DFT results

Crystal	Symmetry	Functional	Result
Mg₃PbSe₄	Pm3̄m	r2SCAN	theoretical density 5.318 g cm⁻³; avg. NN distance r_NN 2.855 Å; a-axis length 5.709 Å; mean interatomic distance between lead and its 6 nearest neighbouring atoms 2.855 Å; mean interatomic distance between magnesium and its 6 nearest neighbouring atoms 2.855 Å
MgVGe	I4/mmm	r2SCAN	theoretical density 4.84 g cm⁻³; E_coh 3.69 eV atom⁻¹; DOS at E_F 0.491 per eV per atom
PbMnF6	R-3m	r2SCAN+U	theoretical density 6.14 g cm⁻³; decomposition energy ΔE_d (compound minus competing phases) -69 meV/atom
BaY₂PtO₅	P4/mbm	r2SCAN	theoretical density 7.78 g cm⁻³; decomposition energy ΔE_d (compound minus competing phases) 8 meV/atom; E_coh 6.31 eV atom⁻¹